First-principles data

compound, space group, method, remark, result
cubic Zr2AlS4, "Fd-3m, cubic", r2SCAN meta-GGA, -, volume of the unit cell (Z = 8) 1136 Å³
monoclinic AuV, "C2/m, monoclinic", r2SCAN meta-GGA, -, unit-cell volume 127.0 Å³; number of atoms in the cell 8
bcc calcium, -, PET-OMAD-S (machine-learned potential), -, cell volume 80.10 Å³; number of atoms in the cell 2
orthorhombic GdC3, "Immm, orthorhombic", r2SCAN meta-GGA, -, unit cell volume 191.4 Å³; number of formula units Z 4
hexagonal FeZr6As2, "P-62m, hexagonal", DFT (PBEsol), -, cell volume V (9 atoms) 168.5 Å³
millerite (nickel(II) sulfide), -, SevenNet-l3i5 (machine-learned potential), -, "unit cell volume (hexagonal axes, Z = 9) 248.2 Å³; volume per atom 13.79 Å³"
Heusler MnNi2Sb, -, DFT (PBE), -, cell volume V (Z = 4) 223.0 Å³
monoclinic Ni3GeSi2, "P2_1/m, monoclinic", r2SCAN+rVV10, -, unit cell volume (12 atoms) 141.7 Å³
orthorhombic PtCo5Ti6, "Immm, orthorhombic", r2SCAN meta-GGA, -, cell volume (24 atoms) 331.2 Å³; volume per atom 13.80 Å³
monoclinic Pt6PdCoSi4, "Pm, monoclinic", HSE06 hybrid DFT, -, conventional cell volume 169.0 Å³; number of atoms in the cell 12
tetragonal Sn2Ag6Mg, "P4_2/mnm, tetragonal", r2SCAN meta-GGA, -, unit cell volume (18 atoms) 339.7 Å³
triclinic InSe3, "P1, triclinic", r2SCAN+rVV10, -, volume of the conventional unit cell 232.0 Å³; number of atoms in the cell 8
monoclinic ZrTbF7, "P2_1/m, monoclinic", DFT (PBE), -, conventional cell volume 291.6 Å³; number of atoms in the cell 18; volume per atom 16.20 Å³
In8C, Fm-3m, r2SCAN meta-GGA, -, cell volume V 872.3 Å³; number of atoms in the cell 36
cubic Ir7Mg, "Fm-3m, cubic", r2SCAN meta-GGA, -, volume of the conventional unit cell (32 atoms) 456.0 Å³
tetragonal Co5MgLa2B2, "P4/mbm, tetragonal", r2SCAN meta-GGA, -, volume of the unit cell 282.8 Å³; number of atoms in the cell 20
CaBe2Ge2, P4/nmm, WC, -, conventional cell volume (10 atoms) 157.0 Å³
orthorhombic Fe3W3Ge2, "Pmmm, orthorhombic", DFT (PBE), -, unit cell volume 111.9 Å³; number of atoms in the cell 8
tetragonal Zn3Se2Te, "I-4m2, tetragonal", r2SCAN meta-GGA, -, volume of the unit cell 295.3 Å³; number of formula units Z 2
hexagonal iron(II) sulfide, "P-6m2, hexagonal", DFT (PBEsol), not the ground state, volume of the conventional unit cell (Z = 1) 25.43 Å³
Li2TaNbO6, R3, DFT (PBE), -, unit-cell volume (hexagonal axes) 325.5 Å³; number of formula units Z 3; volume per atom 10.85 Å³
hexagonal Co2B3, "P6_3/mmc, hexagonal", HISS, -, conventional cell volume 76.18 Å³; number of formula units Z 2; volume per atom 7.618 Å³
PtGe2, Pnnm, r2SCAN meta-GGA, -, cell volume 106.3 Å³; number of atoms in the cell 6
tetragonal Rh8CsSi8, "P4/m, tetragonal", r2SCAN meta-GGA, -, unit cell volume 291.5 Å³; number of atoms in the cell 17